{"compound": "CdSiO3", "space_group": "C2/m", "method": "SevenNet-l3i5 (machine-learned potential)", "cell volume V (Z = 4) [Å³]": 220.7, "volume per atom [Å³]": 11.04}
{"compound": "ZnMnSeTe", "space_group": "R3̄m, #166", "method": "DFT (PBE)", "remark": "doubtful", "cell volume V (hexagonal axes, Z = 6) [Å³]": 532.3, "volume per atom [Å³]": 22.18}
{"compound": "Li₂TiI₆", "space_group": "R3̄, #148", "method": "HSE06+D3", "cell volume V (hexagonal axes, Z = 3) [Å³]": 893.9}
{"compound": "sodium stannite", "space_group": "P2₁/c, #14", "method": "r²SCAN+rVV10", "cell volume V [Å³]": 339.6, "number of formula units Z": 4, "volume per atom [Å³]": 16.98}
{"compound": "Zr₂Co₃Ga", "space_group": "P6₃/mmc, #194", "method": "r2SCAN meta-GGA", "cell volume V (12 atoms) [Å³]": 176.2}
{"compound": "rhombohedral K₂Sn₂O₃", "method": "SevenNet-0 (machine-learned potential)", "cell volume V (hexagonal axes) [Å³]": 473.6, "number of atoms in the cell": 21}
{"compound": "K₂Co₂F₇", "space_group": "C2, #5", "method": "PBE+U", "cell volume V [Å³]": 653.8, "number of formula units Z": 4}
{"compound": "MnCoIn", "space_group": "I4mm, #107", "method": "DFT (PBEsol)", "cell volume V (6 atoms) [Å³]": 86.95, "volume per atom [Å³]": 14.49}
{"compound": "Na3Tc2O6", "space_group": "C2/m", "method": "r2SCAN meta-GGA", "cell volume V (22 atoms) [Å³]": 270.4}
{"compound": "TaCo", "space_group": "Immm, #71", "method": "HISS", "cell volume V (Z = 6) [Å³]": 167.0}
{"compound": "indium orthoniobate", "space_group": "I4̄m2, #119", "method": "r2SCAN meta-GGA", "cell volume V [Å³]": 167.4, "number of formula units Z": 2}
{"compound": "KCdSb", "space_group": "P6₃/mmc, #194", "method": "HSE06 hybrid DFT", "cell volume V [Å³]": 211.2, "number of atoms in the cell": 6, "volume per atom [Å³]": 35.21}